When Mg6FeS6O2 [I4/mmm] is calculated with r²SCAN+rVV10 (remark: another spin order may be lower), the net magnetic moment is 2.00 μB per formula unit.
We ran r²SCAN+rVV10 on CsCdI3 [P63/mmc] and found that its total magnetic moment is 0.00 μB/formula unit.
We ran r2SCAN on Mg11Zn4TiS16 [I4/mmm] (remark: the magnetic order is undecided) and found that its magnetic moment is 1.55 μB/formula unit.
We ran r²SCANh on C15 YFe2 [Fd-3m] and found that its net magnetic moment is 3.82 μB per formula unit.
We ran r2SCAN on TaHf2C2Te [P63/mmc, No. 194] and found that its total magnetic moment is 0.00 μB per formula unit.
When AlNi16Y2 [R3m, No. 160] is calculated with r2SCAN, the magnetic moment is 6.26 μB per formula unit.
We ran r²SCAN+rVV10 on SnLa4Te3 [I4/mmm, No. 139] and found that its total magnetic moment is 0.00 μB/formula unit.
When Cu2PdCo5O2 [I4/mmm, No. 139] is calculated with PBEsol+SOC (remark: another spin order may be lower), the total magnetic moment is 6.43 μB per formula unit.